Within r2SCAN, BaCuTiSe3 in Cmcm is found to have a field gradient Vzz (Ba) of 2.29 ×10²¹ V/m², a field gradient's asymmetry (Ba) of 0.46, a quadrupole coupling size (Ba) of 13.1 MHz, a highest NQR line (Ba) of 6.75 MHz, a field gradient Vzz (Cu) of 0.172 ×10²¹ V/m² and a field gradient's asymmetry (Cu) of 0.68.
Within r2SCAN, MgRhCuGa in Pmmm is found to have a field gradient Vzz (Cu) of 2.80 ×10²¹ V/m², a field gradient's asymmetry (Cu) of 0.13, a quadrupole coupling size (Cu) of 14.9 MHz, a highest NQR line (Cu) of 7.46 MHz, a field gradient Vzz (Ga) of -7.21 ×10²¹ V/m² and a field gradient's asymmetry (Ga) of 0.08.